First-principles data

r2SCAN+rVV10 predicts that Na$_2$LaPuSe$_4$ (P2/m, monoclinic) has a m*$_{DOS}$ (electrons) of 11 m_0, a CB effective density of states at 300 K of 8.7e+20 cm⁻³, an energy of the next same-spin conduction band above the lowest conduction band of 0.03 eV, a m$_h$* (DOS) of 19 m_0, an effective density of states in the valence band at 300 K of 2.1e+21 cm⁻³ and a ΔE to next VB (same spin) of 0.00 eV. r2SCAN+rVV10 predicts that amorphous Hf$_{0.48}$La$_{0.23}$Al$_{0.22}$Ta$_{0.07}$O$_{1.81}$ (remark: a learned potential made the glass) has a material density of 7.401 g cm⁻³, a modulus of elasticity of 115.811 GPa, an average cation coordination number of 6.047, a bond length averaged over all bonds of 2.152 Å and a formation energy per atom of -3.600 eV/atom. HSE06 gives Na$_2$LiSbS$_4$ (P-42m, tetragonal) a volume of 37 Å³/atom. r2SCAN predicts that Ge$_{31}$Si (P3m1, trigonal) has a D$_{calc}$ of 5.20 g cm⁻³, an energy relative to competing phases of 4 meV/atom and an energy of cohesion of 3.90 eV/atom. r2SCAN gives TaIr2Zn (Pmmm) a DOS at E$_F$ with SOC of 0.44 per eV per atom and a cohesive energy with SOC of 6.01 eV/atom. r2SCAN predicts that CaRh$_2$Ga$_2$ (P4/mbm, tetragonal) has a formation energy of -0.7 eV/atom. PBEsol+DMFT at 600 K with a fixed double counting gives Pd$_2$CoSi (Pnma, orthorhombic) (double counting: fixed, bands: pbesol, kelvin: 600) a percentage of magnetic-ion-derived states at the poorer edge of the DMFT gap E$_g$, reported as 0 if E$_g$ is zero or set by a wide band of 0.00 %. r2SCAN predicts that YMg$_2$Au$_4$Zn (R-3m, rhombohedral) has a bulk elastic modulus of 92 GPa. r2SCAN+rVV10 predicts that C$_{18}$H$_{14}$Cl$_2$N$_2$Pd (C2/c, monoclinic) has an effective mass of holes in the c direction of 6.7 m_0. r2SCAN+rVV10 gives BiAs3 (Pmm2) a volume of 25 Å³/atom. r2SCAN gives ceria (CeO$_2$) a F$_{vib}$ including zero-point energy at 50 K of 55 meV/atom, a F$_{vib}$ including zero-point energy at 100 K of 54 meV/atom, a F$_{vib}$ including zero-point energy at 200 K of 44 meV/atom, a F$_{vib}$ including zero-point energy at 298 K of 25 meV/atom, a F$_{vib}$ including zero-point energy at 600 K of -69 meV/atom and a F$_{vib}$ including zero-point energy at 1000 K of -252 meV/atom. r2SCAN+rVV10 gives PtWSe3 (P312) a D$_{calc}$ of 9.91 g cm⁻³, an energy relative to competing phases of 40 meV/atom, an energy of cohesion of 5.01 eV/atom and a total density of states (TDOS) at E$_F$ of 0.22 per eV per atom. HSE06 gives K$_2$TlNiF$_6$ (R-3, rhombohedral) a theoretical band-gap energy of 1.9 eV. r2SCAN+rVV10 predicts that C$_{11}$H$_{16}$Cl$_3$N$_5$Pd (P-1, triclinic) has a nearest-neighbour bond length d(H–Cl) of 2.15 Å. r2SCAN+U gives AgCoF$_4$ (Cmmm, orthorhombic) an average cobalt spin moment with its induced spin polarisation included of 4 μB. HSE06 + spin-orbit coupling gives CB electrons in mullite-type Al$_5$O$_6$(BO$_3$) a maximum PF/τ at 300 K of 2.9 ×10¹⁰ W/(m K² s), a maximum PF/τ at 600 K of 8.1 ×10¹⁰ W/(m K² s) and a maximum PF/τ at 900 K of 15 ×10¹⁰ W/(m K² s). r2SCAN+rVV10 predicts that NaCd$_2$GaTe$_4$ (I-42m, tetragonal) has an average Bader volume of Na of 10.8 Å^3, an average Bader volume of Cd of 25.0 Å^3, an average Bader volume of Ga of 17.7 Å^3 and an average Bader volume of Te of 48.5 Å^3. r2SCAN+rVV10 predicts that CeZrF7 (P21) has a G-modulus of 23 GPa and a modulus of elasticity of 53 GPa. r2SCAN predicts that Ni$_3$AlSi (C2/m, monoclinic) (remark: metallic, and in good metals electrons carry most of the heat) has a Pugh ratio (K/G) of 2.48, a longitudinal speed of sound of 6.67 km s⁻¹, a shear wave velocity of 3.41 km s⁻¹, an average acoustic velocity of 3.82 km s⁻¹, a characteristic Debye temperature Θ of 511 K and an amorphous limit of the lattice thermal conductivity of 1.5 W m-1 K-1. r2SCAN+rVV10 with HSE06 band edges predicts that a Ba-on-Mg antisite defect (BaMg) in BaMg$_2$P$_2$ (P-3m1, trigonal) (growth conditions giving the lowest defect formation energy) has a formation energy at the VBM for charge state +1 of 1.69 eV and a formation energy at the VBM for charge state 0 of 1.79 eV. r2SCAN predicts that Rh$_2$PdSi (Pnma, orthorhombic) has a G-modulus of 72 GPa and a modulus of elasticity of 195 GPa. r2SCAN+rVV10 predicts that Y3InS (Cmcm) has a bulk elastic modulus of 71 GPa. r2SCAN+U+rVV10 gives V$_3$Si$_2$O$_5$(OH)$_4$ (P31m, trigonal) a m*$_{DOS}$ (electrons) of 0.54 m_0, a CB effective density of states at 300 K of 1e+19 cm⁻³, an energy of the next same-spin conduction band above the lowest conduction band of 1.51 eV, a hole mass of 4.4 m_0, a m$_h$* (DOS) of 14 m_0 and an effective density of states in the valence band at 300 K of 1.4e+21 cm⁻³. r2SCAN gives Zr3CoCu2 (Cmmm) an elastic constant C$_{11}$ of 198 GPa, an elastic constant C$_{12}$ of 83.8 GPa, an elastic constant C$_{13}$ of 96.2 GPa, an elastic constant C$_{22}$ of 195 GPa, an elastic constant C$_{23}$ of 97.2 GPa and an elastic constant C$_{33}$ of 176 GPa. r2SCAN predicts that a Ga monovacancy adjacent to As-site Te (VGa–TeAs) in GaAs has a (−1/−2) thermodynamic transition level above the valence band edge of 0.34 eV. HSE03 predicts that RuCoNiAl$_3$ (P4mm, tetragonal) has a theoretical band-gap energy of 0.0 eV. r2SCAN+rVV10 with HSE06 band edges gives Imma BaAg2(112) on Pm-3m Sr3BiN(110) (remark: this method failed a lab check: a barrier's change between two metals on one substrate) an n-type Schottky barrier of 0.203 eV. r2SCAN predicts that NiPd$_3$Cu$_4$ (Immm, orthorhombic) has a Bader partial charge averaged over Ni sites of 0.13 e, a Bader partial charge averaged over Pd sites of -0.24 e and a Bader partial charge averaged over Cu sites of 0.15 e. r2SCAN predicts that the (001) surface of Y6Mg5Zn (Cmmm) (ending in 3 Y over Mg2Zn) has a workfunction of 3.0 eV. r2SCAN predicts that EuPdPtAl$_2$ (P4/nmm, tetragonal) has a Bader partial charge averaged over Eu sites of 1.40 e, a Bader partial charge averaged over Pd sites of -1.67 e, a Bader partial charge averaged over Pt sites of -3.16 e and a Bader partial charge averaged over Al sites of 1.71 e. r2SCAN gives LaAuAl3 (I4mm) a bulk elastic modulus of 92 GPa. r2SCAN predicts that Sc$_2$B$_3$C$_2$ (Cmmm, orthorhombic) has an absorption cross section per unit volume of a small sphere in water from 400 to 700 nm of 20 μm²/μm³ and an absorption cross section per unit volume of a small sphere in water from 700 to 1350 nm of 12 μm²/μm³.